Computed values

At the DFT (r2SCAN) level, YGa2AlN4 in I-4, no. 82 shows a cell volume of 201.9 Å³ and a number of formula units Z of 2.